Simulation summary

LaGa3 (C2/m), Sn substituting for Ga (site 3 of 3), 1 in 24 by DFT-PBEsol => ΔE_sub 0.6 eV